Computed values

CuNiGaAl (P4mm, #99)
functional: SevenNet-l3i5 (machine-learned potential)
remark: doubtful: it relaxed to a cell whose proportions differ from the given one's by over 8%
Hill-averaged shear modulus G_H: 27.05 GPa
VRH Young's modulus: 76.01 GPa
elastic modulus C11: 171.9 GPa
elastic modulus C12: 116.1 GPa
elastic modulus C13: 122.4 GPa
elastic modulus C33: 142.8 GPa

CdAt2 (I-42d, #122)
functional: PET-MAD-S 1.6 (machine-learned potential)
Hill-averaged shear modulus G_H: 4.28 GPa
VRH Young's modulus: 11.54 GPa
elastic modulus C11: 15.76 GPa
elastic modulus C12: 11.83 GPa
elastic modulus C13: 10.97 GPa
elastic modulus C33: 15.26 GPa

Ca3Ag2Ga (P4/mmm, #123)
functional: PET-MAD-S 1.6 (machine-learned potential)
Hill-averaged shear modulus G_H: 21.85 GPa
VRH Young's modulus: 55.90 GPa
elastic modulus C11: 61.53 GPa
elastic modulus C12: 30.43 GPa
elastic modulus C13: 33.06 GPa
elastic modulus C33: 64.35 GPa

Rb3K3TeS2Se3 (R3)
functional: PET-OMat-S (machine-learned potential)
Hill-averaged shear modulus G_H: 6.20 GPa
VRH Young's modulus: 16.19 GPa
maximum phonon frequency at Γ (simulation cell): 347.5 cm⁻¹
mixing enthalpy with respect to P3m1 RbKTeSe and P3m1 RbKSSe: 4.756 meV/atom
isotropic Poisson ratio (VRH): 0.307
longitudinal wave velocity of the polycrystalline aggregate: 2.774 km s⁻¹

MgSc2ZrO6 (R3, #146)
functional: MACE-MPA-0 (machine-learned potential)
Hill-averaged shear modulus G_H: 75.10 GPa
VRH Young's modulus: 193.6 GPa
elastic modulus C11: 274.2 GPa
elastic modulus C12: 123.4 GPa
elastic modulus C13: 90.63 GPa
elastic modulus C33: 231.2 GPa

BaCaFeN2 (C2/m, #12)
functional: PET-OMat-S (machine-learned potential)
Hill-averaged shear modulus G_H: 24.64 GPa
VRH Young's modulus: 63.57 GPa
isotropic Poisson ratio (VRH): 0.290
longitudinal wave velocity of the polycrystalline aggregate: 4.354 km s⁻¹
v_t (polycrystal): 2.368 km s⁻¹
Debye temperature from elastic constants: 291.0 K

ordered HgS0.75Te0.25 (Amm2, #38)
functional: PET-MAD-S 1.6 (machine-learned potential)
Hill-averaged shear modulus G_H: 12.61 GPa
VRH Young's modulus: 34.83 GPa
isotropic Poisson ratio (VRH): 0.381
longitudinal wave velocity of the polycrystalline aggregate: 2.955 km s⁻¹
v_t (polycrystal): 1.296 km s⁻¹
Debye temperature from elastic constants: 142.9 K

BaCuInSn2 (Imm2, #44)
functional: PET-MAD-S 1.6 (machine-learned potential)
Hill-averaged shear modulus G_H: 28.10 GPa
VRH Young's modulus: 71.16 GPa
isotropic Poisson ratio (VRH): 0.266
longitudinal wave velocity of the polycrystalline aggregate: 3.568 km s⁻¹
v_t (polycrystal): 2.014 km s⁻¹
Debye temperature from elastic constants: 223.7 K